Computed values

At the r2SCAN+rVV10 with HSE06 band edges level, Fm-3m Al(100) on I41/amd HfSiO4(110) (remark: this method failed a lab check: a barrier's change between two metals on one substrate) shows an electron barrier of 1.80 eV and a hole barrier of 5.49 eV.
According to r²SCAN, hexagonal RbNaTeO₄ [P6₃, hexagonal] has a volume of 21 Å³/atom.
At the r2SCAN+rVV10 level, monoclinic Y₄NiTeSe₂ [P2/m, monoclinic] shows a resistivity times mean free path along worst axis of 33.6 ×10⁻¹⁶ Ω m².
At the r²SCAN level, GaCrTi3Se8 [R3m] shows a shear modulus of 32.8 GPa, a Young's modulus of 82.4 GPa, a Poisson ratio of 0.26, a density of 5.19 g/cm³, a hydrostatic bulk modulus of 56.4 GPa and a universal anisotropy index of 0.23.